Calculated properties

Task: estimate the r2SCAN meta-GGA result for RbBF4 [I-42m].
Answer: occupied Rb p-band center -6.01 eV

Task: estimate the r2SCAN+rVV10 with independent particles and HSE06's gap, at long wavelengths result for Ag2TiOF4 [Pnma].
Answer: static birefringence Δn (IPA) 0.095 and static refractive index in the independent-particle approximation 1.88

Q: What does GGA-PBE give for Ca2C6Te [P-3m1]?
A: The cell volume per atom is 14.9 Å³/atom.

Q: What does GGA-PBE give for substitutional niobium on the tungsten site in ZnWO4 (zinc tungstate) [P2/c] (1 of 4 replaced)?
A: The total magnetic moment per cell is 0.952 μB and the max. atomic spin moment ms is 0.085 μB.

Task: estimate the PBE+D3(BJ) result for wurtzite magnesium telluride.
Answer: E_f -0.79 eV per atom
Experimentally, it has a formation enthalpy of -208 kJ/mol, or -1.08 eV/atom (wurtzite (B4), 298 K).

Q: What does vdW-DF2 give for AlBNP [R3m] (applied [1-100]–[0001] shear of +4.5%)?
A: The total energy per atom referenced to zero strain is 6.734 meV atom⁻¹ and the stress in shear is 3.836 GPa.

Q: What does r2SCAN+rVV10 give for tetragonal LaBiOS2?
A: The net magnetization is 0.00 Bohr magnetons per atom.

Q: What does r2SCAN+rVV10 give for Li2ZnI4 [Pmn21] (remark: without LO-TO splitting)?
A: The highest optical phonon frequency at Γ is 314 cm^-1.

Task: estimate the HSE06 hybrid DFT result for Ba5Re3O15Br [P63cm].
Answer: calculated minimum direct energy gap 4.09 eV

Q: What does r2SCAN meta-GGA give for K2NiAs2 [Cmcm]?
A: The calculated band gap is 0.00 eV.

Q: What does HSE06 hybrid DFT give for Cs2KCa2F7 [I4/mmm]?
A: The net magnetization is 0.00 Bohr magnetons per atom.

Q: What does r2SCAN meta-GGA give for KVTcO5 [C2/c]?
A: The largest atomic magnetic moment is 1.28 μB, the μ_0M_s is 0.00 T and the FM stabilisation energy against the most favourable competing order is -265.4 meV per magnetic atom.